sodium cadmium antimonide NaCdSb in Pnma | GGA-PBE | magnetic moment 0.00 μB/formula unit
potassium cobalt tantalum chloride KCoTaCl$_{7}$ in P4$_{2}$/mmc | r2SCAN+rVV10 (remark: the magnetic order is undecided) | magnetic moment 3.73 μB/formula unit
Hf2ZnN in P63/mmc | r2SCAN meta-GGA | magnetic moment 0.00 μB/formula unit
Sc$_{16}$W$_{15}$N$_{48}$S in R3 | r2SCANh | magnetic moment 0.00 μB/formula unit